{"formula": "Al3.778B0.222C3", "sg": "R-3m", "case": "random alloy", "xc": "r2SCAN meta-GGA", "enthalpy of mixing [meV/atom]": 21.5, "regular-solution interaction parameter [eV per shared site]": 0.717, "mass per unit volume [g cm⁻³]": 2.95, "departure of the cell volume from Vegard's law (positive if larger) [%]": 1.4}
{"formula": "Nb3Se3S", "sg": "P63/m", "case": "random-alloy phase", "xc": "r2SCAN meta-GGA", "enthalpy of mixing [meV/atom]": 7.4, "regular-solution interaction parameter [eV per shared site]": 0.069, "mass per unit volume [g cm⁻³]": 6.08, "departure of the cell volume from Vegard's law (positive if larger) [%]": 0.1}
{"formula": "Sn1−xSix (x = 0.033)", "sg": "Fd-3m", "case": "random-alloy phase", "xc": "r2SCAN meta-GGA", "enthalpy of mixing [meV/atom]": 15.6, "regular-solution interaction parameter [eV per shared site]": 0.483, "mass per unit volume [g cm⁻³]": 5.53, "departure of the cell volume from Vegard's law (positive if larger) [%]": -0.1}
{"formula": "Nb2Al0.25Ga0.75C", "sg": "P63/mmc", "case": "random-alloy phase", "xc": "r2SCAN meta-GGA", "enthalpy of mixing [meV/atom]": 2.5, "regular-solution interaction parameter [eV per shared site]": 0.053, "mass per unit volume [g cm⁻³]": 7.37, "departure of the cell volume from Vegard's law (positive if larger) [%]": 0.0}